Compound & Functional & Shortest interfacial contact distance [angstrom] & Interface dipole potential step ΔV [eV] \\
\hline
tetragonal Pb2ZrTiO6(110) [perovskite (100)] covered by tetragonal TiAl(110) & r²SCAN+rVV10 & 1.89 & 1.54 \\
trigonal MgCl2(0001) covered by orthorhombic Nb2B3(010) & r²SCAN+rVV10 & 2.78 & 2.07 \\